DFT results

r²SCAN predicts that PbHg2ZnTe4 (R3m) has an average electron effective mass of 0.11 m_0.

r²SCAN+U predicts that Ni2LiAtO6 (R3, rhombohedral) has an average electron effective mass of 0.61 m_0.

r²SCAN+rVV10 gives C8H7BrO4 (P21/c, monoclinic) an average electron effective mass of 2.80 m_0.

r²SCAN+rVV10 predicts that PbNa3Cs3Br8 (R-3m, rhombohedral) has an average electron effective mass of 0.79 m_0.

r²SCAN+D3(BJ) predicts that Bi4P2Se3 (P-3m1) has an average electron effective mass of 0.13 m_0.

DFT-LDA predicts that LiH2N (C2/c, monoclinic) has an average electron effective mass of 0.53 m_0.

r²SCAN predicts that Ga4CaO7 (C2/c, monoclinic) has an average electron effective mass of 0.38 m_0.

r²SCAN+rVV10 predicts that HgAgCl4 (P21/c, monoclinic) has an average electron effective mass of 2.00 m_0.

r²SCAN predicts that ZrZnMgO4 (Imma, orthorhombic) has an average electron effective mass of 0.52 m_0.

r²SCAN predicts that ReGaSi (P4/nmm) has an average electron effective mass of 0.51 m_0.

r²SCAN+rVV10 gives CdTl2Rb2Br6 (C2/m, monoclinic) an average electron effective mass of 0.70 m_0.

r²SCAN+U predicts that CrAg3F6 (R-3c, rhombohedral) has an average electron effective mass of 0.55 m_0.

r²SCAN+rVV10 predicts that InGdSe2 (R-3m, rhombohedral) has an average electron effective mass of 1.10 m_0.

r²SCAN predicts that NaLaBe2H8 (P-3) has an average electron effective mass of 3.00 m_0.

r²SCAN+rVV10 predicts that AgLaSrS3 (Cmcm, orthorhombic) has an average electron effective mass of 0.98 m_0.

r²SCAN+rVV10 predicts that ZnTl2SiSe4 (I-42m, tetragonal) has an average electron effective mass of 0.33 m_0.

r²SCAN+rVV10 predicts that Ta3PoI7 (P3m1, trigonal) has an average electron effective mass of 1.20 m_0.

r²SCAN+rVV10 gives C6H13N3O9S2 (P-1) an average electron effective mass of 9.30 m_0.

r²SCAN+rVV10 predicts that thallium monofluoride (P4/nmm, tetragonal) has an average electron effective mass of 0.36 m_0.

r²SCAN gives TiPtPbO6 (P-31c, trigonal) an average electron effective mass of 0.62 m_0.

r²SCAN predicts that lanthanum(III) selenate (C2/c, monoclinic) has an average electron effective mass of 1.70 m_0.

r²SCAN+rVV10 predicts that BiOF (Pnma) has an average electron effective mass of 0.93 m_0.

r²SCAN+U gives Fr3CaMn2F9 (P-3m1) an average electron effective mass of 0.41 m_0.

r²SCAN+rVV10 gives C10H14CdN8O2 (P-1, triclinic) an average electron effective mass of 3.50 m_0.

r²SCAN predicts that CdHfP2O8 (C2/m, monoclinic) has an average electron effective mass of 0.65 m_0.

r²SCAN+rVV10 predicts that Cr2S2BrCl (Pmm2, orthorhombic) has an average electron effective mass of 0.63 m_0.

r²SCAN gives anti-bixbyite tricalcium dinitride an average electron effective mass of 0.32 m_0.

r²SCAN+rVV10 gives AuCs2Cl (Cmcm, orthorhombic) an average electron effective mass of 0.73 m_0.

r²SCAN+rVV10 gives C4H10Cl2N6O4Zn (P21/c) an average electron effective mass of 3.50 m_0.

HSE06 + SOC gives Bi2AlLiRb2 (Ibam, orthorhombic) an average electron effective mass of 0.09 m_0.

r²SCAN+rVV10 gives NpTl2Cs3Cl9 (P-3m1, trigonal) an average electron effective mass of 24.00 m_0.

r²SCAN gives Cs3F5 (Fdd2, orthorhombic) an average electron effective mass of 43.00 m_0.